Calculated properties

1. Hf<sub>2</sub>WPt (No. 225): WC unit-cell volume 283.0 Å³, number of formula units Z 4, volume per atom 17.69 Å³
2. Ba<sub>2</sub>Rh<sub>3</sub> (No. 64): DFT (r2SCAN) unit-cell volume (Z = 4) 488.2 Å³
3. SnPb3S3Se (Cm): DFT (r2SCAN) unit-cell volume (16 atoms) 431.6 Å³
4. Fe<sub>7</sub>Ni<sub>8</sub>Ga (No. 139): DFT (r2SCAN) unit-cell volume 360.6 Å³, number of atoms in the cell 32
5. almandine garnet Fe<sub>3</sub>Al<sub>2</sub>Si<sub>3</sub>O<sub>12</sub>: r2SCAN+D4 unit-cell volume 1515 Å³, number of formula units Z 8, volume per atom 9.470 Å³
6. La<sub>2</sub>AuGa<sub>7</sub> (No. 99): DFT (r2SCAN) unit-cell volume 204.8 Å³, number of atoms in the cell 10, volume per atom 20.48 Å³
7. CsRbO<sub>2</sub> (No. 15): DFT-LDA unit-cell volume 349.0 Å³, number of formula units Z 4
8. IrNi<sub>2</sub>Ge<sub>2</sub>Si (No. 99): OFR2 unit-cell volume (6 atoms) 81.48 Å³
9. Sb<sub>3</sub>Ga<sub>2</sub>PAs<sub>4</sub> (No. 160): PET-OMat-S (machine-learned potential) (remark: doubtful: the cells may differ in a second way, such as a distortion that only some of them made, so their differences needn't come from the stated change) unit-cell volume (hexagonal axes, 30 atoms) 754.2 Å³, volume per atom 25.14 Å³
10. TaPtSi (No. 189): BLYP unit-cell volume 145.9 Å³, number of formula units Z 3, volume per atom 16.21 Å³
11. ZrHfZn (No. 107): DFT-LDA unit-cell volume 112.8 Å³, number of atoms in the cell 6
12. V<sub>2</sub>O<sub>5</sub> (No. 5): r2SCAN+rVV10 unit-cell volume 370.2 Å³, number of atoms in the cell 28, volume per atom 13.22 Å³
13. Sc<sub>4</sub>Zr (No. 87): DFT (PBEsol) unit-cell volume (10 atoms) 230.6 Å³
14. MnBe<sub>3</sub>Se<sub>4</sub> (No. 215): DFT (PBEsol) (remark: not the ground state) unit-cell volume (Z = 1) 149.2 Å³, volume per atom 18.66 Å³
15. Ge<sub>3</sub>Se<sub>2</sub>Te (No. 15): DFT-LDA unit-cell volume 552.4 Å³, number of formula units Z 4
16. Sr<sub>2</sub>FeN<sub>2</sub> (No. 2): DFT (r2SCAN) unit-cell volume 462.5 Å³, number of formula units Z 5, volume per atom 18.50 Å³
17. Zr2RuIr2Sn2 (P-4m2): DFT (PBE) unit-cell volume 133.8 Å³, number of formula units Z 1
18. Nd<sub>3</sub>Ni<sub>13</sub>B<sub>2</sub> (No. 191): HSE06+D3 unit-cell volume 226.4 Å³, number of atoms in the cell 18
19. MgGa<sub>2</sub>SiN<sub>4</sub> (No. 31): r2SCAN+rVV10 unit-cell volume (Z = 2) 174.7 Å³
20. Ta<sub>2</sub>Pd<sub>4</sub>Ag<sub>3</sub> (No. 12): DFT (PBEsol) unit-cell volume (Z = 2) 279.8 Å³, volume per atom 15.54 Å³
21. Lu2TeS (R3m): DFT (r2SCAN) unit-cell volume (hexagonal axes) 276.0 Å³, number of formula units Z 3, volume per atom 23.00 Å³
22. Ga4Nb3O14 (P-1): DFT (r2SCAN) unit-cell volume (Z = 2) 462.0 Å³
23. MoPd<sub>4</sub> (No. 166): optB86b-vdW unit-cell volume (hexagonal axes) 224.4 Å³, number of atoms in the cell 15, volume per atom 14.96 Å³
24. GaIn<sub>2</sub>BP<sub>4</sub> (No. 6): PET-OMat-S (machine-learned potential) unit-cell volume 167.8 Å³, number of atoms in the cell 8, volume per atom 20.97 Å³